Simulation summary

formula & symmetry & method & vibrational entropy (50 K) [J/(mol K)] & vibrational entropy (100 K) [J/(mol K)] & vibrational entropy (200 K) [J/(mol K)] & vibrational entropy (298 K) [J/(mol K)] & vibrational entropy (600 K) [J/(mol K)] & vibrational entropy (1000 K) [J/(mol K)] \\
\hline
Fe8N & I4/mmm & r²SCAN & 8.1 & 47.7 & 141.3 & 214.2 & 359.1 & 470.7 \\